Computed values

Si (Pm-3m) | DFT-PBEsol | unit cell volume 15.90 Å³ | number of atoms in the cell 1